- Cu3O4P (P-3m1): r²SCAN + SOC (remark: The undoped crystal's own electrons and holes change the coefficient by 10 μV/K or more up to 10¹⁹ per cm³ at 600 K and up to 10²⁰ at 900 K, and the second set's often at heavier doping and lower temperature too. Those values, of which some even have their sign reversed, hang on the gap, and on giving electrons and holes the same relaxation time. r2SCAN usually makes a gap too narrow. HSE06 gives these bands a gap of 1.96 eV) intrinsic Seebeck coefficient at 600 K with DOS scattering -618 uV/K, intrinsic Seebeck coefficient at 900 K with DOS scattering -430 uV/K
- AgBiCu (C2/m): r²SCAN+SOC volume 21.8 Å3/atom
- BaCaTe3Zn (Cmcm), +6.75% shear strain between [001] and [100]: DFT (PBEsol) strain energy E_s 9.239 meV per atom, shear stress τ 1.370 GPa
- Cs2H6IrLi (P-3m1): r²SCAN shifted to the HSE06 gap + SOC static refractive index n(0) 1.80, ε_∞ 3.23, refractive index at 589 nm 1.84, long-wavelength birefringence 0.007, Δn at 589 nm 0.009, Abbe number 29
- B3Ca4O10Sm (Cm): DFT (r2SCAN) (remark: 4f levels left out) hull distance 0.0 meV per atom, density 3.69 g/cm3
- AgCaIn6 (P4/mmm): DFT (r2SCAN) CIE L* 87, a* value -1, CIELAB b* -2, CIELAB chroma 2
- CdY2Ag (Fm-3m): DFT (PBEsol) volume 24.0 Å3/atom
- RbZn2(BO3)Cl2 (R32), Zn vacancy, in the growth that favours it most: r²SCAN with HSE06 band edges formation energy E_f of the defect with charge +2 for a Fermi level at the top of the valence band 3.53 eV, formation energy E_f of the defect with charge 0 for a Fermi level at the top of the valence band 4.06 eV, formation energy E_f of the defect with charge -1 for a Fermi level at the top of the valence band 5.55 eV, formation energy E_f of the defect with charge -2 for a Fermi level at the top of the valence band 8.31 eV
- Al2MnSSe3 (P1): DFT (r2SCAN) AFM ordering temperature (T_N) 8.8 K, magnetic transition temperature (MFA) 13 K, Curie–Weiss θ -22 K, energy width of the spin-wave spectrum 1.8 meV, fastest spin-wave speed 1.4 km/s, magnon velocity (minimum) 0.32 km/s
- K3ClBr2 (P-3m1): r²SCAN+D4 lowest optical phonon frequency at Γ (imaginary shown as negative) 60.38 cm⁻¹, ε_∞ (isotropic average) 2.399, n_avg (long-wavelength limit, mean over directions) 1.549, double refraction (n_e − n_o) -0.002
- Ag3Ga12Zn (P4/mmm): DFT (r2SCAN) density 7.29 g/cm3
- interface between HfRu and Ge(110): DFT (r2SCAN) interface energy 1.09 J/m²